Computed values

compound & symmetry & case & theory & remark & result \\
\hline
gallium monoarsenide (GaAs) & - & zirconium hopping between interstitial positions, doubly positive, unpaired electrons: 2 & RPA+ on r²SCAN's orbitals & The search reached its limit of time before it had tried every likely hop, so a lower path is likelier than usual; If the spin changes on the way, to 0 unpaired electrons, the barrier in r2SCAN could be as low as 1.20 eV; If the spin changes on the way, to 0 unpaired electrons, the barrier in HSE06 could be as low as 1.32 eV & ΔE$_{m}$ for three-dimensional migration 1.90 eV \\
ZrO2 & - & W migration by the interstitial mechanism, monoclinic, charge +2 & RPA+ on r²SCAN's orbitals & this method missed its lab check & E$_{m}$ along [1 0 1] 3.23 eV \\
4H-carborundum & - & vacancy-assisted diffusion of substitutional tellurium on silicon sites, singly positive, unpaired electrons: 1 & DFT-HSE06 & - & migration energy in the (0 0 1) plane 6.13 eV; highest transition-state energy among solute hops 5.21 eV \\
monoclinic hafnium dioxide & - & arsenic hopping between interstitial positions, singly negative & DFT-HSE06 & - & migration energy in the (1 0 0) plane 1.75 eV \\
bcc elemental tantalum & - & vacancy-assisted diffusion of substitutional tungsten on tantalum sites & DFT-r2SCAN & - & ΔE$_{m}$ for 3D migration 1.58 eV; highest transition-state energy among solute hops 1.58 eV; diffusion activation energy Q 4.52 eV; single-vacancy formation energy 3.05 eV; vacancy–solute binding energy (positive values indicate attraction) 0.11 eV \\
aluminium arsenide (AlAs) & - & vanadium hopping between interstitial positions, net charge 0, unpaired electrons: 5 & DFT-HSE06 & - & ΔE$_{m}$ for 3D migration 0.96 eV \\
elemental silicon (Si) & - & indium hopping between interstitial positions, singly positive & RPA+ on HSE06's orbitals & - & ΔE$_{m}$ for three-dimensional migration 1.24 eV \\
fluorite-type calcium difluoride & - & hafnium hopping between interstitial positions, doubly positive, unpaired electrons: 2 & DFT-r2SCAN & - & ΔE$_{m}$ for 3D migration 2.79 eV \\
Ge & Fd-3m & As migration by the interstitial mechanism, diamond-cubic, charge 0, unpaired electrons: 1 & DFT-HSE06 & - & ΔE$_{m}$ for 3D migration 0.12 eV \\
ordered zinc-blende In$_{0.5}$Ga$_{0.5}$As & - & aluminum hopping between interstitial positions, triply positive & RPA+ on HSE06's orbitals & The program warned of gap_may_close & diffusion barrier in the (0 0 1) plane 1.20 eV \\